Simulation summary

Compound  Symmetry  Case  Method  Result
RbNdTe2  R-3m, #166  temperature: 300  r2SCAN+rVV10  c-axis lattice thermal conductivity at room temperature from the Boltzmann transport equation with r2SCAN 1.95 W/m·K
SrGeSe$_2$  No. 14  temperature: 300, grain: 20  r²SCAN  c-axis lattice thermal conductivity at room temperature from the Boltzmann transport equation with r2SCAN 1.03 W/m·K
MgBeSiO$_4$  No. 63  temperature: 300  r²SCAN  c-axis lattice thermal conductivity at room temperature from the Boltzmann transport equation with r2SCAN 49.35 W/m·K
CuZnAuSiTe$_4$  No. 82  temperature: 300  r2SCAN+rVV10  c-axis lattice thermal conductivity at room temperature from the Boltzmann transport equation with r2SCAN 0.82 W/m·K
BeB$_2$O$_4$  No. 148  temperature: 300  r²SCAN  c-axis lattice thermal conductivity at room temperature from the Boltzmann transport equation with r2SCAN 129.03 W/m·K; r2SCAN lattice thermal conductivity to linear CTE ratio κ$_L$/α at room temperature 34.51 MW/m
ordered In$_{0.5}$Al$_{0.5}$P  No. 115  temperature: 300  r2SCAN+rVV10  c-axis lattice thermal conductivity at room temperature from the Boltzmann transport equation with r2SCAN 28.95 W/m·K